PBEsol predicts that MgCu2 (P63/mmc) has a unit-cell volume of 166.9 Å³ and a number of formula units Z of 4.
MACE-MPA-0 (machine-learned potential) gives CuPS2 (R3m) a unit-cell volume (hexagonal axes, 12 atoms) of 230.3 Å³.
PET-OMAD-S (machine-learned potential) gives Sn3SeTe2 (P-3m1) a unit-cell volume (6 atoms) of 176.0 Å³ and a volume per atom of 29.34 Å³.
r2SCAN gives LaCoBr (P-3m1) a unit-cell volume (6 atoms) of 166.6 Å³.
LDA gives PdReS4 (P2/m) a unit-cell volume of 98.59 Å³ and a number of atoms in the cell of 6.
r2SCAN predicts that Ti47CuGe48 (Pm) has a unit-cell volume (96 atoms) of 1531 Å³.
r2SCAN predicts that CaAg2WS4 (P-1) has a unit-cell volume of 1338 Å³, a number of formula units Z of 8 and a volume per atom of 20.90 Å³.
PBEsol predicts that InOF (Fddd) has a unit-cell volume (48 atoms) of 637.4 Å³ and a volume per atom of 13.28 Å³.
BLYP predicts that PdTl2F6 (Fm-3m) has a unit-cell volume of 704.3 Å³, a number of atoms in the cell of 36 and a volume per atom of 19.57 Å³.
r2SCAN+rVV10 gives BaAs2P (C2/m) a unit-cell volume of 422.2 Å³ and a number of formula units Z of 4.
r2SCAN gives Ca3Ta4O12F2 (R-3m) a unit-cell volume (hexagonal axes, 63 atoms) of 849.2 Å³.
r2SCAN gives Ba2La3Al2O9 (I4/mmm) a unit-cell volume (Z = 2) of 455.4 Å³ and a volume per atom of 14.23 Å³.
PBEsol predicts that CuS2O7 (P-1) has a unit-cell volume (20 atoms) of 273.9 Å³.
r2SCAN gives CsMnIO6 (P312) a unit-cell volume (Z = 1) of 150.8 Å³ and a volume per atom of 16.75 Å³.
r2SCAN predicts that TaCrP (Pnma) has a unit-cell volume of 161.4 Å³ and a number of atoms in the cell of 12.
r2SCANh gives Sc(BH4)3 (Fm-3c) a unit-cell volume (128 atoms) of 1128 Å³.
PBEsol predicts that In2Al5P5Sb2 (R3m) has a unit-cell volume (hexagonal axes, 42 atoms) of 1017 Å³.
r2SCAN predicts that La2NiCu2 (Cmcm) has a unit-cell volume of 439.2 Å³ and a number of formula units Z of 4.
optPBE-vdW gives YZnP (P-6m2) a unit-cell volume (3 atoms) of 56.60 Å³.
r2SCAN predicts that TiSe (P63/mmc) has a unit-cell volume (4 atoms) of 68.60 Å³.
optB86b-vdW gives parawollastonite-type CdSiO3 a unit-cell volume of 771.6 Å³ and a number of formula units Z of 12.
HSE06 predicts that PbGe5 (Cm) has a unit-cell volume (12 atoms) of 309.1 Å³ and a volume per atom of 25.76 Å³.
r2SCAN predicts that Ti7TaC8 (Fm-3m) has a unit-cell volume (Z = 4) of 656.6 Å³.
PET-OMat-S (machine-learned potential) gives InMnVF6 (P-31c) a unit-cell volume (Z = 2) of 318.5 Å³.
GFN1-xTB (tight binding) gives RhCu7 (P-6m2) a unit-cell volume (8 atoms) of 120.5 Å³.
r2SCAN gives Ca2LaPtO6 (P21/c) a unit-cell volume (20 atoms) of 274.6 Å³.
SevenNet-l3i5 (machine-learned potential) gives IrAlCoCu (P3m1) a unit-cell volume (Z = 1) of 52.08 Å³.
r2SCAN gives In2W3O12 (Pm) a unit-cell volume (17 atoms) of 360.1 Å³ and a volume per atom of 21.18 Å³.
PBEsol predicts that SrSi4O9 (P-6c2) has a unit-cell volume of 333.9 Å³, a number of atoms in the cell of 28 and a volume per atom of 11.92 Å³.
r2SCAN gives Hf4C3O (R-3m) a unit-cell volume (hexagonal axes, 24 atoms) of 297.5 Å³.
r2SCAN predicts that Rh6PdPt (Cmmm) has a unit-cell volume of 224.8 Å³, a number of atoms in the cell of 16 and a volume per atom of 14.05 Å³.
PET-OMat-S (machine-learned potential) gives Al2AsP (P3m1) a unit-cell volume of 177.3 Å³ and a number of formula units Z of 2.